Calculated properties

B3LYP gives calcite-type GaBO3 a cell volume (hexagonal axes) of 263.7 Å³, a number of formula units Z of 6 and a volume per atom of 8.790 Å³.
r²SCAN+rVV10 gives TlPdBr3 (space group Cmcm, orthorhombic) a volume of the conventional unit cell of 534.8 Å³, a number of atoms in the cell of 20 and a volume per atom of 26.74 Å³.
LDA predicts that NbCo2Al (space group P4/mmm, tetragonal) has a volume of the unit cell of 48.36 Å³ and a number of atoms in the cell of 4.
PBEsol gives Re3FeCo4 (space group I4/mmm) a unit cell volume of 187.8 Å³, a number of atoms in the cell of 16 and a volume per atom of 11.74 Å³.